Calculated properties

SrSe3 in Pc by r2SCAN+rVV10 => stiffness coefficient c11 57.6 GPa, stiffness coefficient c12 24.0 GPa, stiffness coefficient c13 23.1 GPa, stiffness coefficient c22 46.4 GPa, stiffness coefficient c23 24.4 GPa, stiffness coefficient c33 62.8 GPa
Pt5Pd5La2 in Pmmm by r²SCAN => stiffness coefficient c11 273 GPa, stiffness coefficient c12 122 GPa, stiffness coefficient c13 113 GPa, stiffness coefficient c22 263 GPa, stiffness coefficient c23 130 GPa, stiffness coefficient c33 251 GPa
Ga7Mg12Ba2 in P-3 by r²SCAN => stiffness coefficient c11 62.7 GPa, stiffness coefficient c12 41.6 GPa, stiffness coefficient c13 25.3 GPa, stiffness coefficient c33 76.1 GPa, stiffness coefficient c44 24.0 GPa, stiffness coefficient c14 -12.3 GPa
Ba8PdPtAu2 in P2/m by r²SCAN => stiffness coefficient c11 24.9 GPa, stiffness coefficient c12 12.8 GPa, stiffness coefficient c13 18.5 GPa, stiffness coefficient c22 32.6 GPa, stiffness coefficient c23 17.0 GPa, stiffness coefficient c33 25.4 GPa
ZrTi2Ni4As4 in Pm by r²SCAN => stiffness coefficient c11 219 GPa, stiffness coefficient c12 101 GPa, stiffness coefficient c13 96.2 GPa, stiffness coefficient c22 233 GPa, stiffness coefficient c23 109 GPa, stiffness coefficient c33 275 GPa
SnIn2Sr8 in C2/m by r²SCAN => stiffness coefficient c46 0.2 GPa
InGeF5 in C2/m by r2SCAN+rVV10 => stiffness coefficient c46 -2.0 GPa
Pd2Mo in Immm by r²SCAN => stiffness coefficient c11 400 GPa, stiffness coefficient c12 207 GPa, stiffness coefficient c13 113 GPa, stiffness coefficient c22 332 GPa, stiffness coefficient c23 189 GPa, stiffness coefficient c33 420 GPa
ScPt2Si2 in P4/nmm by r²SCAN => stiffness coefficient c11 215 GPa, stiffness coefficient c12 129 GPa, stiffness coefficient c13 169 GPa, stiffness coefficient c33 254 GPa, stiffness coefficient c44 57.1 GPa, stiffness coefficient c66 75.3 GPa
Ag6VF12 in R-3 by r²SCAN => stiffness coefficient c15 -0.8 GPa
Ti13Zr3 in Amm2 by r²SCAN => stiffness coefficient c44 42.6 GPa, stiffness coefficient c55 43.5 GPa, stiffness coefficient c66 44.6 GPa
Rh2Ca2GeSi in P4mm by r²SCAN => stiffness coefficient c11 167 GPa, stiffness coefficient c12 61.3 GPa, stiffness coefficient c13 45.8 GPa, stiffness coefficient c33 82.0 GPa, stiffness coefficient c44 43.2 GPa, stiffness coefficient c66 91.6 GPa